Calculated properties

Q: What does a test of r2SCAN+U's magnetic order (no splitting calculated) give for Mn2F5 in P-1, No. 2?
A: The average altermagnetic spin splitting (HSE06) is 0.000 eV.

Task: estimate the r²SCAN result for YPt3Ge in P4mm, No. 99.
Answer: cell volume per atom 18.8 Å³ per atom

Task: estimate the r2SCAN+rVV10, from the Fermi surface result for NdIrPt2Be2 in P6/mmm, No. 191.
Answer: mean free-carrier plasma frequency ω_pl 5.10 eV

Task: estimate the PBEsol result for thortveitite-type Mg2As2O7.
Answer: calculated minimum vertical band gap 3.189 eV

Task: estimate the vdW-DF-C09 result for TiNbC2 in P4/mmm, No. 123 (1/1 superlattice).
Answer: electronic density of states near the Fermi level (within about 0.4 eV) 0.313 states/eV per atom

Task: estimate the PBE result for Tl2HfBr6 in Fm-3m, No. 225.
Answer: calculated density 5.68 g/cm^3, energy above the convex hull of competing phases -24 meV per atom and cohesive energy (E_coh) 3.28 eV/atom

Q: What does r2SCAN+rVV10 give for Rb2PdI3Cl in Amm2?
A: The enthalpy of formation is -1.22 eV/atom.

Q: What does PBEsol give for TiNb2CN2 in P-6m2?
A: The lowest ω_opt(Γ) (< 0 if imaginary) is 140.9 cm-1, the phonon-limited basal-plane resistivity at room temperature is 29.84 micro-ohm cm, the ρ_ph(300 K) along c is 43.39 micro-ohm cm, the e-ph coupling constant is 0.621 and the electron mean free path λ (300 K) is 3.292 nm.